Simulation summary

thortveitite-type In2Ge2O7 [C2/m] by DFT (r2SCAN) -> cell volume (Z = 2) 285.3 Å³